r2SCAN run on Cr2GeC (space group R-3m) finished: reflectance at a wavelength of 450 nm = 50 %, reflectance at a wavelength of 550 nm = 52 %, reflectance at a wavelength of 633 nm = 57 %, reflectance at a wavelength of 650 nm = 58 %
r2SCAN run on Sr₂PdAu₇ (space group P4̄m2, No. 115) finished: reflectance at a wavelength of 450 nm = 43 %, reflectance at a wavelength of 550 nm = 52 %, reflectance at a wavelength of 633 nm = 51 %, reflectance at a wavelength of 650 nm = 49 %
r2SCAN run on Sc₃Rh₄P₄ (space group Immm, No. 71) finished: reflectance at a wavelength of 450 nm = 49 %, reflectance at a wavelength of 550 nm = 49 %, reflectance at a wavelength of 633 nm = 46 %, reflectance at a wavelength of 650 nm = 45 %
r2SCAN run on YAgZn2 (space group Cmcm) finished: reflectance at a wavelength of 450 nm = 50 %, reflectance at a wavelength of 550 nm = 54 %, reflectance at a wavelength of 633 nm = 59 %, reflectance at a wavelength of 650 nm = 62 %
r2SCAN run on YMnC₂ (space group P6₃/mmc, No. 194) finished: reflectance at a wavelength of 450 nm = 35 %, reflectance at a wavelength of 550 nm = 30 %, reflectance at a wavelength of 633 nm = 32 %, reflectance at a wavelength of 650 nm = 33 %
r2SCAN run on Ta₅CrMn₄ (space group P4/mmm, No. 123) finished: reflectance at a wavelength of 450 nm = 59 %, reflectance at a wavelength of 550 nm = 57 %, reflectance at a wavelength of 633 nm = 56 %, reflectance at a wavelength of 650 nm = 56 %
r2SCAN run on PtAg₂ (space group P3̄m1, No. 164) finished: reflectance at a wavelength of 450 nm = 58 %, reflectance at a wavelength of 550 nm = 58 %, reflectance at a wavelength of 633 nm = 65 %, reflectance at a wavelength of 650 nm = 67 %
r2SCAN run on La₂Pt₄In₅ (space group Fmmm, No. 69) finished: reflectance at a wavelength of 450 nm = 45 %, reflectance at a wavelength of 550 nm = 47 %, reflectance at a wavelength of 633 nm = 54 %, reflectance at a wavelength of 650 nm = 54 %
r2SCAN run on YSc₂Ag (space group Immm, No. 71) finished: reflectance at a wavelength of 450 nm = 47 %, reflectance at a wavelength of 550 nm = 53 %, reflectance at a wavelength of 633 nm = 50 %, reflectance at a wavelength of 650 nm = 49 %
r2SCAN+rVV10 run on Pt₂SnBi₂ (space group P2₁/m, No. 11) finished: reflectance at a wavelength of 450 nm = 52 %, reflectance at a wavelength of 550 nm = 60 %, reflectance at a wavelength of 633 nm = 62 %, reflectance at a wavelength of 650 nm = 62 %
r2SCAN run on La₄W₃N₁₀ (space group I4/mmm, No. 139) finished: reflectance at a wavelength of 450 nm = 38 %, reflectance at a wavelength of 550 nm = 37 %, reflectance at a wavelength of 633 nm = 35 %, reflectance at a wavelength of 650 nm = 34 %
r2SCAN run on La2C2F (space group C2/c) finished: reflectance at a wavelength of 450 nm = 32 %, reflectance at a wavelength of 550 nm = 45 %, reflectance at a wavelength of 633 nm = 41 %, reflectance at a wavelength of 650 nm = 40 %